{"formula": "FeB", "sg": "Cmcm", "case": "+4.5% shear strain between [100] and [001]", "xc": "CHGNet 0.3.0 (machine-learned potential)", "strain energy Es [meV atom⁻¹]": 2.882, "τ [GPa]": 2.980}
{"formula": "In5CN4", "sg": "I4/m", "case": "(110) in-plane biaxial strain of +1.5%", "xc": "CHGNet 0.3.0 (machine-learned potential)", "strain energy Es [meV atom⁻¹]": 2.435, "average in-plane stress (σxx + σyy)/2 (tensile > 0) [GPa]": 1.922}
{"formula": "Cs4BaSr3Bi4", "sg": "I-42m", "case": "+1.6% biaxial (001) strain at constant perpendicular cell length", "xc": "DFT-PBEsol", "strain energy Es [meV atom⁻¹]": 2.262, "average in-plane stress (σxx + σyy)/2 (tensile > 0) [GPa]": 0.443}
{"formula": "CuAg7", "sg": "Fm-3m", "case": "(100) in-plane biaxial strain of +1%", "xc": "EAM (force field)", "strain energy Es [meV atom⁻¹]": 1.585, "average in-plane stress (σxx + σyy)/2 (tensile > 0) [GPa]": 1.535}